Computed values

compound; space group; theory; remark; result
CoPd2O6; P-31m; r2SCAN+U+rVV10; -; V/N 10.8 Å3/atom
ZrRuIn₅; P4/mmm, no. 123; r2SCAN; -; "λ at the reflectance dip 640 nm; reflectance R(λ_dip) 46 %"
Ca3Zn9Si2; Immm; r2SCAN; -; "ħω_p (intraband, unscreened) 4.53 eV; lowest unscreened intraband plasma energy over electric-field directions 3.78 eV; lowest volume plasmon energy Ep 13.28 eV; plasmonic quality factor −ε1/ε2 at 633 nm 0.41; absorptance averaged over the solar spectrum in the opaque limit 33 %; light transmittance τv of a 10 nm layer 20 %"
a-Zn₃₃.₉Sn₈.₁Ga₃.₂O₅₄.₉; -; r2SCAN; a learned potential made the glass; static dielectric constant 13.5